First-principles data

With r2SCAN+U, we obtain for Ba2ErCu3O6 (P4/mmm) a largest spin moment within a sphere without 4f moments of 0.59 μB.